Within CHGNet 0.3.0+D3(BJ) (machine-learned potential), C6H8N2O2 (space group P21/c) is found to have a unit cell volume of 292.7 Å³ and a number of atoms in the cell of 36. Lu4SiCCl4 (space group P2/m) was studied in SCAN+rVV10, where its unit cell volume equals 219.3 Å³ and its number of atoms in the cell equals 10.